compound, symmetry, theory, onset of direct absorption at 10 per μm [eV], direct absorption at 589 nm [per μm], efficiency of an ideal solar cell 0.5 μm thick by direct absorption [%]
Br6Cs2KPu, "Fm-3m, #225", r²SCAN+rVV10 shifted to the HSE06 gap, 5.93, 0.00, 0.1
barium iron tantalate, "Fm-3m, #225", r²SCAN+U shifted to the HSE06 gap, 3.91, 0.00, 1.3
Ba4NaO12U3, "Im-3m, #229", r²SCAN+U shifted to the HSE06 gap, 5.82, 0.00, 0.0
F6PbRb2Sr, "Fm-3m, #225", r²SCAN shifted to the HSE06 gap, 6.04, 0.00, 0.0
Cs2F6PdZn, "Fm-3m, #225", r²SCAN shifted to the HSE06 gap, 4.00, 0.00, 0.6
Cs4O12PaU3, "Im-3m, #229", r²SCAN+U shifted to the HSE06 gap, 4.80, 0.00, 0.0
AgCl6GdRb2, "Fm-3m, #225", r²SCAN+rVV10 shifted to the HSE06 gap, 6.47, 0.00, 0.0
Cs4SrPb3F12, Im-3m, r²SCAN shifted to the HSE06 gap + spin-orbit coupling, 4.61, 0.00, 0.5
BiO6Ra2Yb, "Fm-3m, #225", r²SCAN shifted to the HSE06 gap, 4.64, 0.00, 2.7
Cs2KCmI6, "Fm-3m, #225", r²SCAN+rVV10 shifted to the HSE06 gap, 5.18, 0.00, 0.0